r2SCAN+rVV10 gives Cs2SnPo3 (C2/m) a ΔE_hull of 32 meV atom⁻¹, a cohesive energy (E_coh) of 2.77 eV/atom, a ρ_calc of 5.84 g cm⁻³ and a formation energy per atom including spin-orbit coupling of -0.670 eV/atom.
HSE06 gives ε-elemental iron (sheared by +2.25% between the [0001] and [1-100] axes) a calculated VBM–CBM gap of 0.00 eV. Experimentally, unstrained Fe (Im-3m) has a band gap of 0 eV (a metal, no gap).
rSCAN predicts that Ta2GaSi (P63/mmc) (remark: doubtful: it includes the strain energy of another functional's geometry) has a ΔEf of -0.08 eV/atom.
r²SCAN gives Sc2InSe (R3m) an unscreened plasma energy of the conduction electrons of 3.14 eV, a lowest principal unscreened plasma frequency of 2.51 eV, a lowest plasmon frequency of 6.20 eV, a −Re(ε)/Im(ε) at a wavelength of 633 nm of 0.08, an opaque-surface solar absorptance α_sol of 48 % and a fraction of daylight transmitted by a 10-nm-thick film of 34 %.